Simulation summary

Task: estimate the rVV10 result for S₂Se₂TiZr in P2/m.
Answer: volume of the conventional unit cell 136.8 Å³ and number of formula units Z 1

Task: estimate the GGA-PBE result for Al₄CuPd in P4/mmm.
Answer: volume of the conventional unit cell 102.0 Å³ and number of atoms in the cell 6

Q: What does GGA-PBEsol give for Cl₆IrKRb₂ in I4/m?
A: The volume of the conventional unit cell is 566.3 Å³ and the number of atoms in the cell is 20.

Q: What does SevenNet-0 (machine-learned potential) give for AgAu₂Sn in Cmc2₁ (remark: doubtful: it relaxed to a cell whose proportions differ from the given one's by over 8%)?
A: The volume of the conventional unit cell is 329.3 Å³ and the number of formula units Z is 4.

Task: estimate the PET-MAD-S 1.6 (machine-learned potential) result for ClMg₂MoN₂ in P6̄m2.
Answer: volume of the conventional unit cell 77.17 Å³ and number of formula units Z 1

Q: What does r2SCAN+rVV10 give for Au₃La₂Sb in Pmm2?
A: The volume of the conventional unit cell is 151.8 Å³, the number of atoms in the cell is 6 and the volume per atom is 25.30 Å³.

Q: What does r²SCAN give for La3Pd3Cu in C2/m?
A: The volume of the conventional unit cell is 671.4 Å³ and the number of atoms in the cell is 28.

Task: estimate the WC result for AlB₂GaP₄ in P4̄2m.
Answer: volume of the conventional unit cell 125.7 Å³ and number of atoms in the cell 8

Q: What does GGA-PBE give for Li₅Sn in Cmcm?
A: The volume of the conventional unit cell (24 atoms) is 428.2 Å³ and the volume per atom is 17.84 Å³.

Task: estimate the PET-OMat-S (machine-learned potential) result for ordered Al₀.₅In₀.₅N in P4/mmm.
Answer: volume of the conventional unit cell 44.08 Å³ and number of atoms in the cell 4

Task: estimate the r²SCAN result for CsCl-type LaTl in Pm-3m.
Answer: volume of the conventional unit cell 62.95 Å³, number of atoms in the cell 2 and volume per atom 31.48 Å³

Q: What does PET-OMat-S (machine-learned potential) give for HfMoNiSi2 in I-4m2?
A: The volume of the conventional unit cell is 151.4 Å³, the number of formula units Z is 2 and the volume per atom is 15.14 Å³.